formula; space group; system; method; remark; result
monoclinic InTl3Li2Br6; C2/m, no. 12; -; r2SCAN+rVV10; -; "electron effective mass at 6° from the c axis 0.43 m_0; electron effective mass along the b axis 0.48 m_0; conduction-band effective mass 6° off the bc-plane normal 0.56 m_0"
monoclinic Pb2Pt2K; C2/m, no. 12; -; r2SCAN; -; "Re ε_r at 633 nm wavelength -4.6; imaginary permittivity ε″ at 633 nm 16"
Sr3Pd7Ga2; R-3m; -; r2SCAN; -; "principal EFG component V_zz at the Ga site -8.55 ×10²¹ V/m²; η of the EFG at Ga 0.00; Ga quadrupolar coupling constant C_Q (absolute value) 35.3 MHz; highest ν_NQR(Ga) 17.7 MHz"
rhombohedral BaCa2P2O8; R-3, no. 148; -; r2SCAN; -; "electron–LO-phonon coupling constant α_e 5.39; electron polaron binding energy 313 meV; average energy of the polar longitudinal-optic modes 54 meV"
orthorhombic Y3CBi; Cmcm, no. 63; -; r2SCAN; the magnetic order is undecided; net magnetic moment μ 0.1 μB per atom
tetragonal SnNa4S4; P-421c, no. 114; -; r2SCAN; -; "ε_inf 3.81; phonon contribution to the static permittivity 4.06; refractive index 1.95; double refraction 0.027; optical reflectivity at photon energies below E_g 0.104; electronic polarizability α_e 24.6 Å³ per formula unit"
monoclinic AlN2H6Br3; C2/m, no. 12; -; r2SCAN with spin–orbit coupling; -; r2SCAN band gap with spin-orbit coupling 4.12 eV
cubic AlLa3O; Pm-3m, no. 221; -; r2SCAN+rVV10; -; net magnetic moment μ 0.0 μB per atom
hexagonal NbN(10-10) covered by TiRu(110); -; -; r2SCAN+rVV10; -; "interface separation energy 3.81 J/m^2; shortest interatomic distance across the interface 1.94 angstrom; Φ(TiRu) − Φ(NbN) -0.93 eV"
tetragonal PdKCsH2; I4mm, no. 107; -; PBEsol; doubtful; "⟨ε_∞⟩ 5.341; n_avg (long-wavelength limit, mean over directions) 2.311"
tetragonal AlNi7Ca2P3; I-4m2, no. 119; -; r2SCAN; -; "interband contribution to ε_2 at 0.5 eV 35; interband contribution to ε_2 at 0.75 eV 41; interband contribution to ε_2 at 1 eV 42; interband contribution to ε_2 at 1.25 eV 24; interband contribution to ε_2 at 1.5 eV 20; interband contribution to ε_2 at 2 eV 15"
orthorhombic U4As3N4; Amm2, no. 38; -; HSE06; -; calculated E_gap 0.0 eV
Ti5Nb; P6/mmm; -; PBEsol; doubtful: the cell and its end members may not have kept one structure; alloy formation energy referenced to the P6/mmm phases of titanium and niobium 20.62 meV per atom
orthorhombic ZnCa2P2; Cmc21, no. 36; -; r2SCAN; signs depend on the cell's orientation; "optical-phonon contribution to the Pockels tensor element r23 0.77 pm/V; optical-phonon contribution to the Pockels tensor element r51 -0.15 pm/V; optical-phonon contribution to the Pockels tensor element r33 -0.51 pm/V; optical-phonon contribution to the Pockels tensor element r13 0.33 pm/V; optical-phonon contribution to the Pockels tensor element r42 -0.22 pm/V"
orthorhombic NbTl3O4; Imm2, no. 44; P = 6 GPa; GAM; -; "⟨ε_∞⟩ 5.939; n_avg (long-wavelength limit, mean over directions) 2.437"
RuAl5; P-3m1; -; PBEsol; without LO-TO splitting; highest-frequency Γ mode without LO–TO splitting 354 1/cm
monoclinic Ga2Au12Ag5; C2/m, no. 12; -; r2SCAN; -; "Drude plasma energy ħΩ_p 5.66 eV; RMS Fermi velocity 9.48 ×10⁵ m/s; interconnect figure of merit ρλ 15.6 ×10⁻¹⁶ Ω m²; minimum plasma frequency 4.90 eV; ħω_p (max) 6.54 eV; electrical resistivity times electron mean free path (ρ·λ) for transport along the best axis 12.1 ×10⁻¹⁶ Ω m²"
La4O3N; Pm-3m; (100) surface; r2SCAN; -; surface energy γ 0.9 J/m^2
tetragonal Pd4HgF12; I4/mmm, no. 139; -; HSE06; -; calculated minimum direct band gap 0.40 eV
PbSe(100) covered by AlGaN2(010) [wurtzite (10-10)]; -; -; r2SCAN+rVV10; -; "interface separation energy 0.865 J/m^2; shortest interatomic distance across the interface 2.43 angstrom; dipole-induced potential shift at the interface 0.600 eV"
monoclinic SnY4Te2Se; P2/m, no. 10; -; r2SCAN+rVV10; -; C46 22.6 GPa
orthorhombic IrRhNi; Imm2, no. 44; -; r2SCAN; -; "principal EFG component V_zz at the Ni site -2.79 ×10²¹ V/m²; η of the EFG at Ni 0.57; Ni quadrupolar coupling constant C_Q (absolute value) 10.9 MHz; highest ν_NQR(Ni) 5.76 MHz; principal EFG component V_zz at the Rh site 2.54 ×10²¹ V/m²; η of the EFG at Rh 0.71"
hexagonal Ru19Sm5P12; P-62m, no. 189; -; r2SCAN; -; "Drude plasma energy ħΩ_p 2.00 eV; RMS Fermi velocity 2.34 ×10⁵ m/s; interconnect figure of merit ρλ 30.5 ×10⁻¹⁶ Ω m²; minimum plasma frequency 1.24 eV; ħω_p (max) 2.99 eV; electrical resistivity times electron mean free path (ρ·λ) for transport along the best axis 14.0 ×10⁻¹⁶ Ω m²"
Ba3PdIn2; C2/c; -; r2SCAN; -; "occupation n_5p per In atom 2.9; mean energy of the filled indium 5p states measured from the Fermi level -1.30 eV"
Ca5Bi3O; I4/mcm; -; r2SCAN+rVV10; -; "principal EFG component V_zz at the O site -0.39 ×10²¹ V/m²; η of the EFG at O 0.00; O quadrupolar coupling constant C_Q (absolute value) 0.244 MHz; highest ν_NQR(O) 0.073 MHz"
orthorhombic CoSO4; Cmcm, no. 63; absolute temperature 300 K; r2SCAN+U; -; "third-order force as a percentage of the second-order force for classical thermal displacements 13; four-phonon share of heat-carrying phonon scattering in per cent 10; tunnelling contribution as a percentage of thermal conductivity 4"
RbH2AsO3Se; Cm; -; r2SCAN shifted to the HSE06 gap; -; "refractive index at 589 nm in a direction 32° from the a axis 1.72; n_b(589 nm) 1.72; refractive index n for 589 nm light polarised at 14° to the c axis 1.95"
orthorhombic YLaS3; Pnma, no. 62; -; r2SCAN; -; "r.m.s. amplitude of vibration of lanthanum parallel to the a axis at 298 K 0.082 angstrom; b-axis RMS displacement of La at 298 K 0.071 angstrom; root mean square atomic displacement (La, ∥ c, 298 K) 0.089 angstrom; r.m.s. amplitude of vibration of yttrium parallel to the a axis at 298 K 0.097 angstrom; b-axis RMS displacement of Y at 298 K 0.076 angstrom; root mean square atomic displacement (Y, ∥ c, 298 K) 0.083 angstrom"
orthorhombic InAg3Sr4; Pmm2, no. 25; -; r2SCAN; -; "C44 17.6 GPa; C55 14.2 GPa; C66 19.7 GPa"
Zr3TiO8; I-42m; -; r2SCAN; -; V/N 11 Å^3/atom
triclinic GaIn5Sb6; P1, no. 1; substitutional Sn impurity at the In site (site 2 of 3), site fraction 1/15; HSE06; doubtful: it includes the strain energy of another functional's geometry; energy of substitution 0.7 eV
ZnTe(100)/CaCd2As2(10-11) junction, coincidence cell 3; -; -; r2SCAN+rVV10 with HSE06 band edges; -; "valence band offset ΔE_v (positive if lower in CaCd2As2) -0.325 eV; conduction band offset ΔE_c (positive if lower in CaCd2As2) 0.804 eV"